Simulation summary

Q: What does r2SCAN+rVV10 with HSE06 band edges give for Ag(001) on HfO2(111) (baddeleyite structure)?
A: The electron barrier is 1.63 eV.

Q: What does r2SCAN+rVV10 with HSE06 band edges give for F-43m NiMnSb(110) on I-42d CdSnAs2(110) (remark: this method failed a lab check: a barrier's change between two metals on one substrate)?
A: The electron barrier is -0.36 eV and the hole barrier is 0.56 eV.

Q: What does r2SCAN with HSE06 band edges give for a NiSi2 contact to ZnTe(110) (remark: this method failed a lab check: a barrier's change between two contacts on one III–V crystal; this method failed a lab check: a barrier's change between two nitrides or other such compounds on Si or Ge)?
A: The electron barrier is 1.36 eV and the hole barrier is 0.60 eV.

Task: estimate the r2SCAN+rVV10 with HSE06 band edges result for the ZrO2(−111) (baddeleyite structure)/Au(111) interface.
Answer: electron barrier 1.96 eV
Measurements on Au on ZrO2 find a Schottky barrier for electrons of 3.5 eV (ALD film on (100) Si, internal photoemission).

Q: What does r2SCAN+rVV10 with HSE06 band edges give for the Sr-terminated SrZrO3(101) (orthorhombic perovskite type)/Ag(111) interface?
A: The electron barrier is 2.48 eV.

Task: estimate the r2SCAN+rVV10 with HSE06 band edges result for Fm-3m Pt(100) on a R-3m CaCN2(01-12) substrate (remark: this method failed a lab check: a barrier's change between two metals on one substrate).
Answer: electron barrier 2.93 eV and hole barrier 1.92 eV

Task: estimate the r2SCAN with HSE06 band edges result for an IrSi contact to CdS(000-1) (remark: this method failed a lab check: a barrier's change between two contacts on one III–V crystal; this method failed a lab check: a barrier's change between two nitrides or other such compounds on Si or Ge).
Answer: electron barrier 0.33 eV and hole barrier 1.83 eV

Q: What does r2SCAN give for In in place of Ge or Si at the interface of NiSi0.5Ge0.5(010) on Si0.5Ge0.5(001) (1.62×10¹⁴ per cm²) (remark: the Fermi level reaches a band edge; an idealized interface; this method failed its lab check)?
A: The electron barrier is 0.57 eV and the hole barrier is 0.03 eV.

Task: estimate the r2SCAN+rVV10 with HSE06 band edges result for Fm-3m Ni(110) on a R3m GeTe(11-20) substrate (remark: this method failed a lab check: a barrier's change between two metals on one substrate).
Answer: electron barrier 0.38 eV

Task: estimate the r2SCAN with HSE06 band edges result for a MoSi2 contact to Si(111), with segregated Y (remark: this method failed its lab check).
Answer: electron barrier 0.39 eV and hole barrier 0.73 eV

Task: estimate the r2SCAN+rVV10 with HSE06 band edges result for P-6m2 TaN(10-10) on an Ia-3 Lu2O3(110) substrate (remark: this method failed a lab check: a barrier's change between two metals on one substrate).
Answer: electron barrier 2.02 eV and hole barrier 3.70 eV

Q: What does r2SCAN give for Sb substituting for Ge at the NiGe(101)/Ge(111) interface (1.79×10¹⁴ per cm²) (remark: an idealized interface; this method failed its lab check)?
A: The electron barrier is 0.30 eV and the hole barrier is 0.06 eV.

Task: estimate the r2SCAN with HSE06 band edges result for Zr2Cu on N-terminated diamond(001) (remark: this method failed its lab check).
Answer: electron barrier 3.91 eV and hole barrier 1.38 eV

Task: estimate the r2SCAN+rVV10 with HSE06 band edges result for Cmcm TiSi2(010) on a Fm-3m PrN(100) substrate (remark: this method failed a lab check: a barrier's change between two metals on one substrate; 4f levels left out).
Answer: electron barrier -0.381 eV and hole barrier 0.799 eV

Task: estimate the r2SCAN with HSE06 band edges result for a Cr3Si contact to Ga2AsP(110) (remark: this method failed a lab check: a barrier's change between two contacts on one III–V crystal; this method failed a lab check: a barrier's change between two nitrides or other such compounds on Si or Ge).
Answer: electron barrier 0.976 eV and hole barrier 0.832 eV

Task: estimate the r2SCAN+rVV10 with HSE06 band edges result for Fm-3m HfN(100) on a P-3m1 ZrSe2(0001) substrate, fit 2 (remark: this method failed a lab check: a barrier's change between two metals on one substrate).
Answer: electron barrier 0.135 eV and hole barrier 0.710 eV